{"formula": "CaZr(SO₄)₃", "sg": "R3c", "case": "Caᵢ", "xc": "r2SCAN with HSE06 band edges", "remark": "further charges may be stable", "ZPL (h⁺ capture at q = +1) [eV]": 4.38, "relaxation energy for hole capture in charge state +1 [eV]": 1.39, "luminescence band maximum for radiative capture of a hole by the defect with charge +1 [eV]": 2.99, "luminescence band width at room temperature for capture of a hole by the defect with charge +1 [eV]": 0.84}
{"formula": "Ba2P2Se6", "sg": "P21/c", "xc": "r²SCAN", "shear modulus [GPa]": 12, "modulus of elasticity [GPa]": 31}
{"formula": "BiBeF₅", "sg": "C2/c", "xc": "r²SCAN", "mean net atomic charge of Bi from Bader analysis [e]": 2.33, "mean net atomic charge of Be from Bader analysis [e]": 1.79, "mean net atomic charge of F from Bader analysis [e]": -0.82}
{"formula": "Ag2F5", "sg": "P-1", "case": "(001) surface, ending in F over F and 2 Ag, from the bulk band edges", "xc": "HSE", "surface electron affinity [eV]": 7.1}